DFT results

Formula	Space group	Method	Result
TbNi4Si	Cmmm	r2SCAN	bare intraband plasma frequency ħω_p 4.42 eV; minimum principal-axis bare plasma energy ħω_p,min 3.84 eV; lowest plasmon energy 16.74 eV; quasi-static Q_LSPR (−ε1/ε2) at 633 nm 0.44; solar absorptivity of the opaque material 34 %; daylight transmittance of a 10 nm film 28 %
Mg5Au3Zn	P63/mcm	r2SCAN	bare intraband plasma frequency ħω_p 6.53 eV; lowest plasmon energy 8.96 eV; quasi-static Q_LSPR (−ε1/ε2) at 633 nm 1.8; solar absorptivity of the opaque material 16 %; daylight transmittance of a 10 nm film 24 %; hyperbolic bandwidth 0.00 eV
Cr₃IrN	Pm3̄m	r2SCAN	bare intraband plasma frequency ħω_p 4.78 eV; lowest plasmon energy 11.63 eV; solar absorptivity of the opaque material 39 %; daylight transmittance of a 10 nm film 16 %; average interband ε₂ between 800 and 2500 nm 41
CaPt₄Sb₂	P4₂/mnm	r2SCAN	bare intraband plasma frequency ħω_p 3.53 eV; minimum principal-axis bare plasma energy ħω_p,min 3.34 eV; lowest plasmon energy 14.22 eV; quasi-static Q_LSPR (−ε1/ε2) at 633 nm 0.07; solar absorptivity of the opaque material 42 %; daylight transmittance of a 10 nm film 30 %
Yb3Pt2Ga9	Immm	r2SCAN	bare intraband plasma frequency ħω_p 2.84 eV; minimum principal-axis bare plasma energy ħω_p,min 2.50 eV; lowest plasmon energy 14.70 eV; solar absorptivity of the opaque material 40 %; daylight transmittance of a 10 nm film 17 %; hyperbolic bandwidth 0.00 eV
CuAgAuAl	F4̄3m	r2SCAN	bare intraband plasma frequency ħω_p 8.86 eV; lowest plasmon energy 2.38 eV; width of the transparent window on the high-energy side of the plasmon 0.00 eV; quasi-static Q_LSPR (−ε1/ε2) at 633 nm 7.3; solar absorptivity of the opaque material 20 %; daylight transmittance of a 10 nm film 68 %
Y₂PtAl₃	P6₃/mmc	r2SCAN	bare intraband plasma frequency ħω_p 3.52 eV; minimum principal-axis bare plasma energy ħω_p,min 2.84 eV; lowest plasmon energy 15.38 eV; solar absorptivity of the opaque material 46 %; daylight transmittance of a 10 nm film 23 %; hyperbolic bandwidth 0.00 eV
Hf3Zn2Al	P4/mmm	r2SCAN	bare intraband plasma frequency ħω_p 3.81 eV; minimum principal-axis bare plasma energy ħω_p,min 2.57 eV; lowest plasmon energy 16.47 eV; quasi-static Q_LSPR (−ε1/ε2) at 633 nm 0.03; solar absorptivity of the opaque material 42 %; daylight transmittance of a 10 nm film 24 %
Ba₂Pd₄PtSb₃	P4̄m2	r2SCAN	bare intraband plasma frequency ħω_p 3.96 eV; minimum principal-axis bare plasma energy ħω_p,min 2.64 eV; lowest plasmon energy 11.92 eV; quasi-static Q_LSPR (−ε1/ε2) at 633 nm 0.11; solar absorptivity of the opaque material 46 %; daylight transmittance of a 10 nm film 40 %
Mg2PdSi2	P4/mbm	r2SCAN	bare intraband plasma frequency ħω_p 4.42 eV; minimum principal-axis bare plasma energy ħω_p,min 3.82 eV; lowest plasmon energy 15.62 eV; solar absorptivity of the opaque material 48 %; daylight transmittance of a 10 nm film 16 %; hyperbolic bandwidth 0.39 eV
La3Au2Zn4	C2/m	r2SCAN	bare intraband plasma frequency ħω_p 3.99 eV; minimum principal-axis bare plasma energy ħω_p,min 3.66 eV; lowest plasmon energy 12.29 eV; quasi-static Q_LSPR (−ε1/ε2) at 633 nm 0.79; solar absorptivity of the opaque material 33 %; daylight transmittance of a 10 nm film 36 %
PtRhTe₄	P2/m	r2SCAN+rVV10	bare intraband plasma frequency ħω_p 4.41 eV; minimum principal-axis bare plasma energy ħω_p,min 3.53 eV; lowest plasmon energy 18.96 eV; quasi-static Q_LSPR (−ε1/ε2) at 633 nm 0.00; solar absorptivity of the opaque material 41 %; daylight transmittance of a 10 nm film 18 %
PbTh2N2	I4/mmm	r2SCAN	bare intraband plasma frequency ħω_p 2.61 eV; minimum principal-axis bare plasma energy ħω_p,min 1.20 eV; lowest plasmon energy 1.80 eV; width of the transparent window on the high-energy side of the plasmon 0.00 eV; solar absorptivity of the opaque material 55 %; daylight transmittance of a 10 nm film 66 %
Lu4Rh7Ge6	Im-3m	r2SCAN	bare intraband plasma frequency ħω_p 2.87 eV; lowest plasmon energy 17.12 eV; solar absorptivity of the opaque material 48 %; daylight transmittance of a 10 nm film 17 %; average interband ε₂ between 800 and 2500 nm 22
YMg₁₄Si	Amm2	r2SCAN	bare intraband plasma frequency ħω_p 4.12 eV; minimum principal-axis bare plasma energy ħω_p,min 3.53 eV; lowest plasmon energy 11.64 eV; quasi-static Q_LSPR (−ε1/ε2) at 633 nm 1.4; solar absorptivity of the opaque material 18 %; daylight transmittance of a 10 nm film 21 %
Y₃ZrPd₁₂	P4/mmm	r2SCAN	bare intraband plasma frequency ħω_p 3.98 eV; lowest plasmon energy 9.43 eV; solar absorptivity of the opaque material 49 %; daylight transmittance of a 10 nm film 14 %; hyperbolic bandwidth 0.00 eV; average interband ε₂ between 800 and 2500 nm 6.3